Crystal; Space group; Theory; Result
AlBN2; P-6m2; PBE+D3; "cell volume V (Z = 1) 54.38 Å³; volume per atom 13.60 Å³"
IrNi; P4/mmm; DFT-r2SCAN; "unit cell volume (2 atoms) 24.91 Å³; volume per atom 12.46 Å³"
cubic vanadium(II) oxide; -; DFT-PBEsol; volume of the conventional unit cell (Z = 4) 73.36 Å³
Be2Ge2PBiAs2; C2; PET-OMat-S (machine-learned potential); "conventional cell volume (Z = 2) 343.9 Å³; volume per atom 21.49 Å³"
Sr3CrN3; P63/m; PET-OMat-S (machine-learned potential); volume of the unit cell (14 atoms) 283.9 Å³
YCu2InO4; P-3m1; DFT-PBEsol; "unit cell volume 115.4 Å³; number of formula units Z 1"
In4SbAs3; P-43m; revTPSS; "unit cell volume 241.7 Å³; number of formula units Z 1; volume per atom 30.22 Å³"
Cu2FeI4; I-42m; DFT-r2SCAN; conventional cell volume (14 atoms) 441.7 Å³
In5B2P4As3; R3m; DFT-PBE; "volume of the unit cell (hexagonal axes) 984.4 Å³; number of atoms in the cell 42; volume per atom 23.44 Å³"
TiHfTaGe6; P2; DFT-HSE06; "unit cell volume 147.1 Å³; number of formula units Z 1"
NaTmO2; C2/c; DFT-r2SCAN; unit cell volume (Z = 8) 412.5 Å³
BaNd2CuO5; P4/mbm; DFT-r2SCAN; "unit cell volume 263.2 Å³; number of atoms in the cell 18"
Ca4AgZn; P4/mmm; DFT-r2SCAN; volume of the unit cell (Z = 1) 183.1 Å³
CsAuTe; Pmma; r²SCAN+rVV10; volume of the conventional unit cell (Z = 2) 233.3 Å³
CsCrV2O7; P2/c; DFT-r2SCAN; "cell volume 292.6 Å³; number of atoms in the cell 22"
chalcopyrite zinc silicon diarsenide; I-42d; PET-MAD-S 1.6 (machine-learned potential); "unit cell volume 344.2 Å³; number of atoms in the cell 16"
β-germanium(II) telluride; -; DFT-PBE; unit-cell volume (8 atoms) 217.3 Å³
HfZr2Ru4Ge2Si2; Immm; DFT-PBEsol; "cell volume 345.0 Å³; number of formula units Z 2; volume per atom 15.68 Å³"
MoRh; P-6m2; DFT-PBE; "volume of the conventional unit cell 29.81 Å³; number of formula units Z 1; volume per atom 14.91 Å³"
C12H9BNF5; P1; r²SCAN+rVV10; "unit-cell volume 290.1 Å³; number of formula units Z 1"
Be3CrMo2N6; Cm; DFT-r2SCAN; "unit cell volume 201.8 Å³; number of formula units Z 2"
Sr3La5Mn4Ta4O24; P1; DFT-r2SCAN; unit cell volume (Z = 1) 528.8 Å³
hafnium oxysulfide; P213; DFT-r2SCAN; "cell volume 183.4 Å³; number of formula units Z 4"
Cs4CoO2Te; Immm; r²SCAN+rVV10; "cell volume 1499 Å³; number of atoms in the cell 32; volume per atom 46.83 Å³"